Task: estimate the HSE06+BSE result for SnSeO5 (C2/c).
Answer: binding energy of the first direct exciton 0.679 eV, reflectance (589 nm) 10.02 % and refractive index n (λ = 589 nm) 1.926

Q: What does HSE06+BSE give for carbon disulfide (Cmce, No. 64) (P = 0.5 GPa)?
A: The binding energy of the first direct exciton is 2.460 eV and the E_opt (first bright exciton) is 3.353 eV.